First-principles data

At the r²SCAN level, Nd2 O4 Se1 Si1 [Pbcm] shows a bulk modulus of 111 GPa.

According to r2SCAN+U, O3 Pr1 V1 [P21/c] has a bulk modulus of 183 GPa.

At the PET-OMAD-S (machine-learned potential) level, Nb3Rh [Pm-3n] shows a bulk modulus of 183 GPa.

According to GGA-PBEsol, Hf2 In3 Ir3 Mg3 Zr1 [Imm2] has a bulk modulus of 145 GPa.